Computed values

Within PBEsol, La2Fe3 in P-3m1 is found to have a volume of the unit cell of 111.7 Å³ and a number of formula units Z of 1. tetragonal BaO2 in I4/mmm was studied in LDA, where its volume of the unit cell equals 93.94 Å³ and its number of formula units Z equals 2. Cs2RbAlCl6 in Fm-3m was studied in PBEsol, where its volume of the unit cell equals 1240 Å³, its number of atoms in the cell equals 40 and its volume per atom equals 31.01 Å³. Within PBEsol, AlZnFe2 in I-4m2 is found to have a volume of the unit cell (Z = 2) of 97.13 Å³. Tl3ClBr2 in P-3m1 was studied in MACE-MPA-0 (machine-learned potential), where its volume of the unit cell equals 224.8 Å³ and its number of formula units Z equals 1. 4H-silver was studied in LAK, where its volume of the unit cell equals 77.38 Å³ and its number of atoms in the cell equals 4. Within r²SCAN, Pb6SSe5 in C2/m is found to have a volume of the unit cell (Z = 2) of 696.1 Å³ and a volume per atom of 29.00 Å³. Within r²SCAN+U, FeKSi2O6 in C2 is found to have a volume of the unit cell (Z = 4) of 648.4 Å³ and a volume per atom of 16.21 Å³.